NiPTm (F-43m, No. 216)
functional: PET-OMat-S (machine-learned potential)
unit-cell volume (12 atoms): 204.5 Å³

Zr8CuRuRh2 (I4/mmm)
functional: r²SCAN+SOC
cell volume (Z = 2): 461.7 Å³